Computed values

Formula & Symmetry & Functional & Result \\
\hline
Sr2NiRuZn6 & R-3m & r²SCAN & ⟨V$_{Bader}$⟩(Sr) 20.4 Å^3; ⟨V$_{Bader}$⟩(Ni) 16.7 Å^3; ⟨V$_{Bader}$⟩(Ru) 25.1 Å^3; ⟨V$_{Bader}$⟩(Zn) 19.9 Å^3 \\
K$_2$AgVS$_4$ & Fddd & HSE & optical dielectric constant 4.37; refractive index n 2.09; n$_{max}$ − n$_{min}$ 0.320; sub-gap reflectivity R 0.124; electronic polarizability 25.6 Å³ per formula unit \\